{"compound": "Ag2MgGeTe4", "space_group": "No. 7", "method": "AMSET without the carriers' screening of phonons (r²SCAN's bands fitted to HSE06's, with spin-orbit coupling)", "μe (n = 10¹⁹ cm⁻³, 900 K, AMSET) [cm²/Vs]": 15}